At the r2SCAN level, Ag3Al4GaLa2 (P-4m2, tetragonal) shows a per-atom electron population of the occupied Ga(4s) states of 1.1, an EF-referenced center of mass of the occupied Ga 4s partial DOS of -6.74 eV, a per-atom electron population of the occupied Ga(4p) states of 2.3, an EF-referenced center of mass of the occupied Ga 4p partial DOS of -3.07 eV, a per-atom electron population of the occupied Al(3p) states of 2.3 and an EF-referenced center of mass of the occupied Al 3p partial DOS of -2.58 eV.
At the r2SCAN level, a (01-11)-oriented surface of HfNTi (P3m1, trigonal) shows a surface energy of 1.73 J/m2.
At the r2SCAN level, Co2Ge4Sm3 (C2/m, monoclinic) shows a V/N of 19.7 A^3/atom.
At the r2SCAN+rVV10 level, Pm-3m LaPd3(100) on I4/mcm Fe2B(101) shows an interfacial work of separation of 3.70 J/m2, a minimum atom–atom distance between film and substrate of 2.23 Å and a work function of LaPd3 minus that of Fe2B of 0.694 eV.
According to r2SCAN+U, NaIn2VF6 (R-3m) has a V/N of 15.2 A^3/atom.
At the r2SCAN+rVV10 level, Ag2GeHgSe3Te (Cm, monoclinic) shows a stiffness matrix element C11 of 71.4 GPa, a stiffness matrix element C12 of 23.2 GPa, a stiffness matrix element C13 of 38.7 GPa, a stiffness matrix element C22 of 50.2 GPa, a stiffness matrix element C23 of 27.9 GPa and a stiffness matrix element C33 of 47.9 GPa.
At the PBEsol level, C2Fe2La (I4/mmm, tetragonal) (under biaxial strain of +4.5% in the (001) plane) shows a calculated band-gap energy of 0.00 eV.
At the r2SCAN level, 6H-perovskite Ba3DyO9Ru2 shows a per-atom electron population of the occupied Ba(5p) states of 5.9, a centroid of the occupied Ba 5p PDOS (E_VBM = 0) of -12.12 eV, a per-atom electron population of the occupied Dy(5d) states of 1.4, a centroid of the occupied Dy 5d PDOS (E_VBM = 0) of -3.84 eV, a per-atom electron population of the occupied Ru(4d) states of 5.7 and a centroid of the occupied Ru 4d PDOS (E_VBM = 0) of -4.37 eV.
At the r2SCAN with spin–orbit coupling level, electrons in the conduction band of Ge4S6Si (Cc, monoclinic) shows a thermoelectric power at 900 K and a carrier density of 1e+18 cm⁻³ of -707 uV/K, a thermoelectric power at 900 K and a carrier density of 1e+19 cm⁻³ of -509 uV/K, a thermoelectric power at 900 K and a carrier density of 1e+20 cm⁻³ of -312 uV/K and a thermoelectric power at 900 K and a carrier density of 1e+21 cm⁻³ of -124 uV/K.
According to r2SCAN, Nb4AlC3 (P63/mmc) has a formation energy E_f of the most favorable swap defect between two different elements of 3.23 eV.
At the HSE06 level, SrZnSi (P63/mmc) (on the lattice of BaZnSi) shows a density of states within about 0.2 eV of the Fermi energy of 0.180 states/eV per atom.
According to r2SCAN, Fe6GeTe6S2 (C222) has a calculated smallest direct gap of 0.29 eV.
At the r2SCAN+SOC level, Ir7Ni2Rh (P3m1, trigonal) (uniaxial strain ∥ [0001]: +3%, transverse dimensions constant) (remark: doubtful: the average over energy may be far from the value at the Fermi level itself, and can even change the other way) shows a density of states within about 0.2 eV of the Fermi energy of 1.396 states/eV per atom.
According to AM05, CoHf5Os4 (P4/mmm, tetragonal) (under biaxial strain of -3% in the (001) plane) (remark: doubtful) has a spin polarization P close to the Fermi level of 14.09 %.
According to r2SCAN+U, CuLiMnO4 (Imma, orthorhombic) has an E_hull of 22 meV atom⁻¹ and a volumetric mass density of 4.62 g/cm³.
According to r2SCAN+rVV10, C7H6BrNO (P2_1/c, monoclinic) has an electric field gradient (EFG) Vzz at oxygen nuclei of 20.3 ×10²¹ V/m², an oxygen electric field gradient (EFG) asymmetry parameter of 0.63, a size of the O NMR quadrupolar coupling CQ of 12.6 MHz, a highest zero-field quadrupole resonance frequency of the O nuclei of 3.53 MHz, an electric field gradient (EFG) Vzz at nitrogen nuclei of -10.5 ×10²¹ V/m² and a nitrogen electric field gradient (EFG) asymmetry parameter of 0.69.